| Formula | Space group | Case | Method | Remark | Result |
|---|---|---|---|---|---|
| β-lead monoxide | - | O-site vacancy | HSE06 | further charges may be stable | transition level above valence band (+2/0) 1.99 eV; transition level below conduction band (+2/0) 0.97 eV |
| AlWSe4 | Cmmm | - | BEEF-vdW | - | density of states within about 0.2 eV of the Fermi level 0.727 states/eV per atom |
| Pd5Zn2 | I4/mmm | - | LDA | - | density 11.54 g/cm³; energy above competing phases 15 meV/atom; states at Fermi level 0.46 per eV per atom |
| Sb2Se | P-3m1 | - | r2SCAN+rVV10 | - | mean phonon frequency (Sb) 101 cm-1; mean phonon frequency (Se) 106 cm-1 |
| ZnHg2MgSe4 | R3m | +0.8% [0001] uniaxial strain | HISS+SOC | - | volume 26.5 Å³ per atom |
| Bi2Ba5OTe | P4/mmm | - | r2SCAN+rVV10 shifted to the HSE06 gap | - | refractive index at 589 nm (across c) 3.23; refractive index at 589 nm (along c) 3.52 |
| Na2Li(NH2)3 | P42/m | Li vacancy | HSE06 | further charges may be stable | transition level above valence band (0/-1) 0.73 eV; transition level below conduction band (0/-1) 3.26 eV |
| MnY2Te4 | Fd-3m | - | r2SCAN+rVV10 | - | calculated band gap 0.87 eV |
| manganochromite (manganese(II) chromite) | - | - | r2SCAN+U | - | rms displacement along one axis at 298 K (Mn) 0.071 Å; rms displacement along one axis at 298 K (Cr) 0.057 Å; rms displacement along one axis at 298 K (O) 0.068 Å |
| Au6MgBa2Si | R-3m | - | SevenNet-0 (machine-learned potential) | - | bulk modulus 64 GPa |
| Y2Se2S (1 0 1) surface | Immm | terminated by YSe over S, from the bulk band edges | HSE06 | - | surface ionization energy 4.91 eV |
| HfZrSi2 | Amm2 | - | r²SCAN | - | formation energy -0.92 eV per atom |
| AgYO2 | P63/mmc | - | HSEsol | - | net magnetic moment 0.00 μB per atom |
| Sn4O9P2 | P21/c | - | r2SCAN shifted to the HSE06 gap | - | onset of direct absorption at 1 per μm 4.19 eV; calculated onset above band gap 0.07 eV; onset of direct absorption at 10 per μm 4.34 eV; direct absorption at 589 nm 0.00 per μm; efficiency of an ideal solar cell 0.5 μm thick by direct absorption 0.0 % |
| Al3V3Ti2 | Pmmm | - | r²SCAN | - | shear modulus 75.2 GPa; Young's modulus 186 GPa; Poisson ratio 0.24; density 4.55 g/cm³; hydrostatic bulk modulus 116 GPa; universal anisotropy index 2.7 |
| CaAgRuF6 | P42nm | - | HSE06 | - | calculated band gap 2.70 eV |